Computed values

When the (010) surface of C54 TiSi2 in Fddd (6.1 Å film) is calculated with DFT (LDA), the vacuum work function is 4.73 eV. When TiSi2 (Fddd) is measured, the work function is 3.95 eV.